DFT results

At the r2SCAN level, YInSi (Cmcm) shows a states at the Fermi level of 0.45 per eV per atom.
At the r2SCAN+rVV10 with HSE06 band edges level, the RbSmS2(10-14) [R-3m]/Te(10-10) [P3121] interface (remark: 4f levels left out) shows a valence offset (film less substrate) of -0.99 eV and a conduction offset (film less substrate) of 1.69 eV.
At the PBEsol level, Ti4PbGe (P-6m2) shows an energy of mixing from Ti2Ge and Ti2Pb in the P63/mmc structure of 56.05 meV/atom.
According to r2SCAN, tungsten incorporated on the hafnium sublattice in Ru3Zr2Hf (P4/mmm, #123) (on 1 of 4 sublattice sites) has a lattice constant a of 3.234 Å, a lattice constant c of 9.717 Å, a mean distance from the doped site to its 8 nearest neighbours of 2.752 Å and a change in volume per atom of -1.165 %.